Calculated properties

- HgCu2SiTe3Se [Cm], V(Se) defect: DD-RSH-CAM (0/1−) charge transition level above the VBM 0.78 eV, (0/1−) charge transition level below the CBM 0.11 eV, (1−/2−) charge transition level above the VBM 0.89 eV, (1−/2−) charge transition level below the CBM 0.00 eV